First-principles data

Formula & Theory & Remark & Result \\
\hline
ZnTe(110) (F$\bar{4}$3m)/Ba$_2$CaWO$_6$(112) (I4/m) & r²SCAN+rVV10 & - & work of separation W$_{sep}$ 0.77 J/m2; shortest film–substrate distance 1.90 angstrom; dipole potential step across the interface 0.89 eV \\
RuAl$_2$(001) (Fddd)/Al$_2$O$_3$(0001) (R$\bar{3}$c) & r²SCAN+rVV10 & - & work of separation W$_{sep}$ 1.68 J/m2; shortest film–substrate distance 2.34 angstrom; dipole potential step across the interface 1.25 eV \\
SrAg$_5$(0001) (P6/mmm)/AlInP$_2$(100) (P$\bar{4}$m2) [zincblende (110)] & r²SCAN+rVV10 & this method failed a lab check: work of separation & work of separation W$_{sep}$ 1.36 J/m2 \\
V$_2$GaC(10$\bar{1}$0) (P6$_3$/mmc)/ScNiSb(110) (F$\bar{4}$3m) & r²SCAN+rVV10 & this method failed a lab check: work of separation & work of separation W$_{sep}$ 1.71 J/m2 \\
LuPd(100) (Pm$\bar{3}$m)/LiCl(100) (Fm$\bar{3}$m) & r²SCAN+rVV10 & this method failed a lab check: work of separation & work of separation W$_{sep}$ 0.457 J/m2 \\
Ir(001) on a KCl(110) (rock salt structure) substrate & r²SCAN+rVV10 & this method failed a lab check: a work of adhesion's change between two substrates & work of separation W$_{sep}$ 0.65 J/m2; work of adhesion W$_{ad}$ (at most 2γ_metal) 0.65 J/m2; equilibrium contact angle 145 degrees \\
Tl(0001) on a TiSi-terminated Ti$_5$Si$_3$(0001) (Mn5Si3 structure) substrate & r²SCAN+rVV10 & - & work of separation W$_{sep}$ 1.26 J/m2; work of adhesion W$_{ad}$ (at most 2γ_metal) 0.94 J/m2; equilibrium contact angle 0 degrees; interfacial distance 2.47 angstrom \\
TiAlN$_2$(001) (P4/mmm) [rock salt (100)]/Rh(100) (Fm$\bar{3}$m) & r²SCAN+rVV10 & - & work of separation W$_{sep}$ 3.93 J/m2; shortest film–substrate distance 2.09 angstrom; contact potential difference Φ(film) − Φ(substrate) -3.41 eV \\
Fe(110) on a ZrSiO$_4$(101) (zircon structure) substrate & r²SCAN+rVV10 & this method failed a lab check: a work of adhesion's change between two substrates & work of separation W$_{sep}$ 1.50 J/m2; work of adhesion W$_{ad}$ (at most 2γ_metal) 1.50 J/m2; equilibrium contact angle 118 degrees \\
Ta$_3$S$_2$(010) (Aem2)/TaSb$_2$(20$\bar{1}$) (C2/m) & r²SCAN+rVV10 & - & work of separation W$_{sep}$ 0.37 J/m2; shortest film–substrate distance 2.84 angstrom; contact potential difference Φ(film) − Φ(substrate) 0.07 eV \\
Ni$_3$Si(110) (Pm$\bar{3}$m)/Sr$_2$Nb$_2$O$_7$(010) (Cmc2$_1$) & r²SCAN+rVV10 & this method failed a lab check: work of separation & work of separation W$_{sep}$ 1.31 J/m2 \\
MgCl$_2$(0001) (P$\bar{3}$m1)/Hf$_2$N$_2$S(0001) (P$\bar{3}$m1) & r²SCAN+rVV10 & - & work of separation W$_{sep}$ 0.322 J/m2; shortest film–substrate distance 3.27 angstrom; dipole potential step across the interface -0.999 eV \\
TiAlN$_2$(001) (P4/mmm) [rock salt (100)]/PbF$_2$(111) (Fm$\bar{3}$m) & r²SCAN+rVV10 & this method failed a lab check: work of separation & work of separation W$_{sep}$ 1.70 J/m2 \\
Pt$_2$Si(112) (I4/mmm)/SrO(100) (Fm$\bar{3}$m) & r²SCAN+rVV10 & this method failed a lab check: work of separation & work of separation W$_{sep}$ 0.94 J/m2 \\
InS(010) (Pnnm)/Cs$_2$HgO$_2$(101) (I4/mmm) & r²SCAN+rVV10 & - & work of separation W$_{sep}$ 0.28 J/m2; shortest film–substrate distance 3.58 angstrom; dipole potential step across the interface 2.21 eV \\
P6/mmm ZrB2(0001) on P4/mmm FePt(101) & r²SCAN+rVV10 & - & work of separation W$_{sep}$ 4.88 J/m2; shortest film–substrate distance 2.72 angstrom; contact potential difference Φ(film) − Φ(substrate) -0.05 eV \\
Ti$_5$Te$_4$(110) (I4/m)/RbI(100) (Fm$\bar{3}$m), lattice match 2 & r²SCAN+rVV10 & this method failed a lab check: work of separation & work of separation W$_{sep}$ 0.315 J/m2 \\
SrRuO$_3$(101) (Pnma)/La$_2$Sn$_2$O$_7$(100) (Fd$\bar{3}$m) & r²SCAN+rVV10 & this method failed a lab check: work of separation & work of separation W$_{sep}$ 1.86 J/m2 \\
CuAu(101) on an Al-terminated LiAlO$_2$(101) (γ-LiAlO2 structure) substrate & r²SCAN+rVV10 & this method failed a lab check: a work of adhesion's change between two substrates & work of separation W$_{sep}$ 1.28 J/m2; work of adhesion W$_{ad}$ (at most 2γ_metal) 1.28 J/m2; equilibrium contact angle 95.3 degrees \\
Im-3m K(100) on P2/c YTaO4(001) & r²SCAN+rVV10 & this method failed a lab check: work of separation & work of separation W$_{sep}$ 0.43 J/m2 \\
Bi$_{12}$GeO$_{20}$(110) (I23)/AlInAs$_2$(112) (P$\bar{4}$m2) [zincblende (110)] & r²SCAN+rVV10 & - & work of separation W$_{sep}$ 0.764 J/m2; shortest film–substrate distance 1.76 angstrom; dipole potential step across the interface -1.29 eV \\
TiAlN$_2$(001) (P4/mmm) [rock salt (100)]/TiW(100) (Fd$\bar{3}$m) [bcc (100)] & r²SCAN+rVV10 & - & work of separation W$_{sep}$ 3.21 J/m2; shortest film–substrate distance 2.33 angstrom; contact potential difference Φ(film) − Φ(substrate) -2.25 eV \\
Ag(111) (Fm$\bar{3}$m)/Tb$_2$O$_2$Te(101) (I4/mmm), lattice match 4 & r²SCAN+rVV10 & this method failed a lab check: work of separation & work of separation W$_{sep}$ 0.864 J/m2 \\
SrPd$_2$(110) (Fd$\bar{3}$m)/Mo(110) (Im$\bar{3}$m) & r²SCAN+rVV10 & - & work of separation W$_{sep}$ 3.29 J/m2; shortest film–substrate distance 2.49 angstrom; contact potential difference Φ(film) − Φ(substrate) -0.85 eV \\
W(110) on a VSi-terminated V$_3$Si(001) (A15 structure) substrate & r²SCAN+rVV10 & - & work of separation W$_{sep}$ 5.43 J/m2; work of adhesion W$_{ad}$ (at most 2γ_metal) 5.43 J/m2; equilibrium contact angle 67 degrees; interfacial distance 2.12 angstrom \\
MoP(10$\bar{1}$0) (P$\bar{6}$m2)/W(100) (Im$\bar{3}$m) & r²SCAN+rVV10 & - & work of separation W$_{sep}$ 6.02 J/m2; shortest film–substrate distance 2.42 angstrom; contact potential difference Φ(film) − Φ(substrate) 1.18 eV \\
CoPt(001) (P4/mmm)/Cu$_2$ZnGeSe$_4$(001) (I$\bar{4}$2m) & r²SCAN+rVV10 & this method failed a lab check: work of separation & work of separation W$_{sep}$ 2.11 J/m2 \\
P21/m HfTe3(001) on R-3 CaPdF6(01-12) & r²SCAN+rVV10 & this method failed a lab check: work of separation & work of separation W$_{sep}$ 0.343 J/m2 \\
LaOBr(001) (P4/nmm)/SnSe(010) (Cmcm) & r²SCAN+rVV10 & - & work of separation W$_{sep}$ 0.269 J/m2; shortest film–substrate distance 3.62 angstrom; dipole potential step across the interface -0.185 eV \\
WC(10$\bar{1}$0) (P$\bar{6}$m2)/SrRuO$_3$(010) (Pnma) & r²SCAN+rVV10 & - & work of separation W$_{sep}$ 2.65 J/m2; shortest film–substrate distance 1.99 angstrom; contact potential difference Φ(film) − Φ(substrate) 0.87 eV \\
Na(100) (Im$\bar{3}$m)/NbPd$_3$(001) (I4/mmm) & r²SCAN+rVV10 & - & work of separation W$_{sep}$ 1.43 J/m2; shortest film–substrate distance 2.73 angstrom; contact potential difference Φ(film) − Φ(substrate) -1.75 eV \\
Ba$_2$SnO$_4$(001) (I4/mmm)/Ge(110) (Fd$\bar{3}$m), lattice match 3 & r²SCAN+rVV10 & - & work of separation W$_{sep}$ 0.687 J/m2; shortest film–substrate distance 1.82 angstrom; dipole potential step across the interface -2.49 eV \\